formula; symmetry; functional; volume [Å^3/atom]
Cs2SnTe3; P-1; HSE06; 50.5